| Formula | Symmetry | System | Method | Result | lab value |
|---|---|---|---|---|---|
| Zn$_{5}$S$_{2}$Se$_{2}$Te | I-4m2 | - | GGA-PBEsol | elastic stiffness constant C$_{33}$ 87.98 GPa; elastic stiffness constant C$_{44}$ 39.20 GPa; Poisson's ratio ν$_{H}$ in the Hill approximation 0.307; longitudinal acoustic velocity (polycrystalline average) 4.551 km/s; polycrystalline shear wave velocity 2.401 km/s; Debye temperature (elastic) 284.9 K | - |
| tetragonal barium peroxide | - | - | r²SCAN | elastic stiffness constant C$_{33}$ 143.1 GPa; elastic stiffness constant C$_{44}$ 31.41 GPa; Poisson's ratio ν$_{H}$ in the Hill approximation 0.279; longitudinal acoustic velocity (polycrystalline average) 4.819 km/s; polycrystalline shear wave velocity 2.667 km/s; Debye temperature (elastic) 346.9 K | - |
| lanthanum carbide La$_{5}$C | R-3m | - | GGA-PBEsol | elastic stiffness constant C$_{33}$ 53.63 GPa; elastic stiffness constant C$_{44}$ 6.71 GPa; Poisson's ratio ν$_{H}$ in the Hill approximation 0.299; longitudinal acoustic velocity (polycrystalline average) 2.801 km/s; polycrystalline shear wave velocity 1.499 km/s; Debye temperature (elastic) 159.7 K | - |
| titanium aluminum boride TiAlB$_{4}$ | P6/mmm | superlattice period 1 + 1 | GGA-PBEsol | elastic stiffness constant C$_{33}$ 415.8 GPa; elastic stiffness constant C$_{44}$ 82.74 GPa; Drude plasma energy ħω_p averaged over directions 5.252 eV; unscreened plasma energy in the basal plane 5.045 eV; unscreened plasma frequency along c 5.642 eV; directionally averaged resistivity–mean free path product 10.67 10⁻¹⁶ Ω m² | - |
| SiGe | P6$_{3}$mc | - | r²SCAN | elastic stiffness constant C$_{33}$ 196.6 GPa; elastic stiffness constant C$_{44}$ 53.84 GPa; Poisson's ratio ν$_{H}$ in the Hill approximation 0.199; Vickers hardness predicted by an empirical model 9.568 GPa; longitudinal acoustic velocity (polycrystalline average) 6.549 km/s; polycrystalline shear wave velocity 4.016 km/s | - |
| lanthanum gold copper germanide La$_{2}$AuCuGe$_{2}$ | P-6m2 | - | HSE | elastic stiffness constant C$_{33}$ 109.1 GPa; elastic stiffness constant C$_{44}$ 46.98 GPa; Poisson's ratio ν$_{H}$ in the Hill approximation 0.250; longitudinal acoustic velocity (polycrystalline average) 4.278 km/s; polycrystalline shear wave velocity 2.470 km/s; Debye temperature (elastic) 286.6 K | - |
| tetragonal NbHfSc2O | P4/mmm, tetragonal | - | GGA-PBEsol | elastic stiffness constant C$_{33}$ 203.6 GPa; elastic stiffness constant C$_{44}$ 91.34 GPa; Poisson's ratio ν$_{H}$ in the Hill approximation 0.272; longitudinal acoustic velocity (polycrystalline average) 5.510 km/s; polycrystalline shear wave velocity 3.085 km/s; Debye temperature (elastic) 399.6 K | - |
| Hf4InAl | P-6m2 | - | HSE12 | elastic stiffness constant C$_{33}$ 232.4 GPa; elastic stiffness constant C$_{44}$ 66.67 GPa; Poisson's ratio ν$_{H}$ in the Hill approximation 0.274; longitudinal acoustic velocity (polycrystalline average) 4.196 km/s; polycrystalline shear wave velocity 2.340 km/s; Debye temperature (elastic) 281.7 K | - |
| rubidium mercury thallium chloride RbHgTlCl$_{6}$ | P312 | - | r²SCAN | elastic stiffness constant C$_{33}$ 12.57 GPa; elastic stiffness constant C$_{44}$ 6.34 GPa; Poisson's ratio ν$_{H}$ in the Hill approximation 0.374; longitudinal acoustic velocity (polycrystalline average) 2.289 km/s; polycrystalline shear wave velocity 1.028 km/s; Debye temperature (elastic) 107.8 K | - |
| titanium niobium tungsten nitride TiNb$_{2}$WN$_{4}$ | P3m1 | - | GGA-PBEsol | elastic stiffness constant C$_{33}$ 773.9 GPa; elastic stiffness constant C$_{44}$ 214.4 GPa; Poisson's ratio ν$_{H}$ in the Hill approximation 0.230; longitudinal acoustic velocity (polycrystalline average) 8.100 km/s; polycrystalline shear wave velocity 4.795 km/s; Debye temperature (elastic) 729.0 K | - |
| zincblende boron nitride | - | - | DFT-LDA | elastic stiffness constant C$_{33}$ 824 GPa; elastic stiffness constant C$_{44}$ 476 GPa; elastic stiffness constant C$_{66}$ 476 GPa | C44 480 GPa (cubic) |
| Zr2Mo3Ir | R-3m | - | GGA-PBEsol | elastic stiffness constant C$_{33}$ 358.1 GPa; elastic stiffness constant C$_{44}$ 54.90 GPa; Poisson's ratio ν$_{H}$ in the Hill approximation 0.363; longitudinal acoustic velocity (polycrystalline average) 5.407 km/s; polycrystalline shear wave velocity 2.510 km/s; Debye temperature (elastic) 324.9 K | - |
| Hf4NbN4 | I4/m | - | GGA-PBEsol | elastic stiffness constant C$_{33}$ 519.6 GPa; elastic stiffness constant C$_{44}$ 124.3 GPa; Poisson's ratio ν$_{H}$ in the Hill approximation 0.254; longitudinal acoustic velocity (polycrystalline average) 5.951 km/s; polycrystalline shear wave velocity 3.420 km/s; Debye temperature (elastic) 489.2 K | - |
| zirconium titanium indium carbide Zr$_{3}$TiIn$_{2}$C$_{2}$ | P3m1 | - | GGA-PBEsol | elastic stiffness constant C$_{33}$ 237.1 GPa; elastic stiffness constant C$_{44}$ 81.82 GPa; Poisson's ratio ν$_{H}$ in the Hill approximation 0.216; longitudinal acoustic velocity (polycrystalline average) 6.001 km/s; polycrystalline shear wave velocity 3.613 km/s; Debye temperature (elastic) 461.5 K | - |
| iridium nickel gallium boride IrNi$_{2}$GaB | P4/mmm | - | GGA-PBEsol | elastic stiffness constant C$_{33}$ 504.0 GPa; elastic stiffness constant C$_{44}$ 16.17 GPa; Drude plasma energy ħω_p averaged over directions 4.146 eV; unscreened plasma energy in the basal plane 4.301 eV; unscreened plasma frequency along c 3.819 eV; directionally averaged resistivity–mean free path product 11.51 10⁻¹⁶ Ω m² | - |
| HfRuCl6 | P-31m | - | rev-vdW-DF2 | elastic stiffness constant C$_{33}$ 79.24 GPa; elastic stiffness constant C$_{44}$ 4.73 GPa; Poisson's ratio ν$_{H}$ in the Hill approximation 0.261 | - |
| chalcopyrite zinc germanium phosphide | I-42d | - | BEEF-vdW | elastic stiffness constant C$_{33}$ 116 GPa; elastic stiffness constant C$_{44}$ 62.1 GPa; elastic stiffness constant C$_{66}$ 61.2 GPa | - |
| Pb2Si | P3m1 | - | GGA-PBEsol | elastic stiffness constant C$_{33}$ 67.30 GPa; elastic stiffness constant C$_{44}$ 13.82 GPa; Poisson's ratio ν$_{H}$ in the Hill approximation 0.333; longitudinal acoustic velocity (polycrystalline average) 2.837 km/s; polycrystalline shear wave velocity 1.420 km/s; Debye temperature (elastic) 147.7 K | - |
| cobalt triantimonide skutterudite | - | - | vdW-DF2 | elastic stiffness constant C$_{33}$ 132 GPa; elastic stiffness constant C$_{44}$ 38.9 GPa; elastic stiffness constant C$_{66}$ 38.9 GPa | - |
| intermetallic MnCo$_{2}$Ni | I-4m2 | - | GGA-PBEsol | elastic stiffness constant C$_{33}$ 384.6 GPa; elastic stiffness constant C$_{44}$ 176.8 GPa; Poisson's ratio ν$_{H}$ in the Hill approximation 0.269; longitudinal acoustic velocity (polycrystalline average) 6.716 km/s; polycrystalline shear wave velocity 3.775 km/s; Debye temperature (elastic) 574.5 K | - |
| intermetallic Ni$_{3}$Sn$_{4}$ | C2/m | - | LAK | elastic stiffness constant C$_{33}$ 162 GPa; elastic stiffness constant C$_{44}$ 59.7 GPa; elastic stiffness constant C$_{66}$ 42.3 GPa | - |